Simulation summary

TiZr₃Se₈ (I-42m)
functional: MACE-MPA-0 (machine-learned potential)
unit cell volume: 579.9 Å³
number of formula units Z: 2

Mg₄Ca (I4/m)
functional: DFT (r2SCAN)
unit cell volume: 258.9 Å³
number of atoms in the cell: 10

NpCoSrO₅ (C2/c)
functional: r2SCAN+U
unit cell volume: 488.0 Å³
number of formula units Z: 4

CdNaRbTe₂ (Cccm)
functional: DFT (r2SCAN)
unit cell volume: 725.1 Å³
number of formula units Z: 4

Al₃AsBi₂ (P3m1)
functional: DFT-PBEsol
unit cell volume (6 atoms): 172.5 Å³
volume per atom: 28.75 Å³

TiSiO₄ (I-4m2)
functional: PW91
unit cell volume (Z = 2): 124.3 Å³
volume per atom: 10.36 Å³

TiO₂ (Pnma)
functional: CHGNet 0.3.0 (machine-learned potential)
unit cell volume: 200.0 Å³
number of formula units Z: 4

Au (Im-3m)
functional: SevenNet-0 (machine-learned potential)
unit cell volume (2 atoms): 36.54 Å³

YLiS₂ (I4₁/amd)
functional: r2SCAN+D3(BJ)
unit cell volume: 322.6 Å³
number of atoms in the cell: 16
volume per atom: 20.16 Å³

Cs2AgAlF6 (Fm-3m)
functional: r2SCAN0
unit cell volume: 649.6 Å³
number of atoms in the cell: 40
volume per atom: 16.24 Å³

BiTi₂O (Cmmm)
functional: DFT (r2SCAN)
unit cell volume: 321.6 Å³
number of atoms in the cell: 16
volume per atom: 20.10 Å³

YbFeON (Pca21)
functional: DFT (r2SCAN)
unit cell volume: 219.2 Å³
number of formula units Z: 4

AlPdBa₂ (R3m)
functional: r2SCAN+rVV10
unit cell volume (hexagonal axes): 458.3 Å³
number of formula units Z: 3
volume per atom: 38.19 Å³

CaGeB₂O₆ (R-3)
functional: DFT (r2SCAN)
unit cell volume (hexagonal axes): 300.0 Å³
number of atoms in the cell: 30

InTaSe₂ (P-6m2)
functional: hybrid DFT (HSE06)
unit cell volume (Z = 1): 95.00 Å³

HgPd₅Se (P4/mmm)
functional: DFT (r2SCAN)
unit cell volume: 117.0 Å³
number of atoms in the cell: 7